DFT results

Within r2SCAN, Zr₃Ru₂In (P4/mmm) is found to have an interband imaginary permittivity ε″ at 0.5 eV of 38, an interband imaginary permittivity ε″ at 0.75 eV of 35, an interband imaginary permittivity ε″ at 1 eV of 44, an interband imaginary permittivity ε″ at 1.25 eV of 33, an interband imaginary permittivity ε″ at 1.5 eV of 41 and an interband imaginary permittivity ε″ at 2 eV of 26.
C₁₉H₁₆FN₃O (P1̄) was studied in r²SCAN+rVV10, where its mean Bader effective charge QB of C equals 0.13 e, its mean Bader effective charge QB of H equals 0.07 e, its mean Bader effective charge QB of O equals -1.20 e, its mean Bader effective charge QB of N equals -0.55 e and its mean Bader effective charge QB of F equals -0.69 e.